LiScSeTe in P3m1 by r²SCAN+rVV10 => bulk modulus 42 GPa
NiIrGe2 in P21/c, (010) surface, sites: 2 by RPA, on RPBE's structures => adsorption energy of H in the RPA -0.30 eV
S<sub>8</sub>Si<sub>2</sub>SrY<sub>2</sub> in Cc, holes by r²SCAN + SOC (remark: The holes are so heavy that they may hop rather than move in bands, which the calculation assumes) => Seebeck coefficient at 900 K (doping 1e+18 per cm³) 785 μV/K, Seebeck coefficient at 900 K (doping 1e+19 per cm³) 587 μV/K, Seebeck coefficient at 900 K (doping 1e+20 per cm³) 389 μV/K, Seebeck coefficient at 900 K (doping 1e+21 per cm³) 194 μV/K
SrPtIn5 in P4/mmm by DFT-r2SCAN => volume 24.9 Å³ per atom
IrNiPtRh in P4mm by DFT-r2SCAN => largest spin moment within a sphere 0.67 μB
Cr<sub>2</sub>Na<sub>2</sub>Se<sub>6</sub>Sn in C2/m by DFT-r2SCAN => energy of formation -0.93 eV per atom
Ga<sub>2</sub>NTi<sub>5</sub>(110) slab in I4/mmm by DFT-r2SCAN => work function 4.14 eV
V2FeCo in P4/mmm by DFT-PBEsol => density of states within about 0.2 eV of the Fermi level 1.284 states/eV per atom, mean Fermi velocity 2.125 10⁵ m/s, spin polarisation near the Fermi level 57.89 %, largest spin moment on one atom 1.129 μB, magnetocrystalline anisotropy (positive for an easy axis) -0.008 meV/atom, magnetocrystalline anisotropy per volume (positive for an easy axis) -0.108 MJ/m³
Ni2SiO4 in Fd-3m, -1.5% biaxial strain in the (111) plane by rigid-ion Morse (force field) => energy relative to the unstrained cell 5.531 meV/atom, mean in-plane stress, positive in tension -6.407 GPa
GeIn<sub>3</sub>La<sub>4</sub> in Pmm2 by DFT-r2SCAN => resistivity times mean free path along worst axis 478 ×10⁻¹⁶ Ω m²
AlNbO<sub>6</sub>Pb<sub>2</sub> in Fm-3m, +1.2% [110] uniaxial strain by DD-RSH-CAM => computed band gap 4.44 eV
CoO<sub>4</sub>Re in Cmmm by r²SCAN+U => bulk modulus 181 GPa